Simulation summary

| Crystal | Space group | Functional | Result |
|---|---|---|---|
| PbSb2O6-type SrSb2O6 | P-31m | r2SCAN meta-GGA | constant-volume heat capacity at 50 K 28.8 J/(mol K); constant-volume heat capacity at 100 K 68.4 J/(mol K); constant-volume heat capacity at 200 K 129.6 J/(mol K); constant-volume heat capacity at 298 K 166.5 J/(mol K); constant-volume heat capacity at 600 K 206.1 J/(mol K); constant-volume heat capacity at 1000 K 217.8 J/(mol K) |
| NaLi3MnN3 | R-3 | r2SCAN meta-GGA | E_above_hull 35 meV/atom; energy of cohesion 3.46 eV per atom; Fermi-level density of states 0.32 per eV per atom; unrenormalised electronic heat capacity coefficient 6.00 mJ/(mol K²); D_calc 2.70 g/cm³ |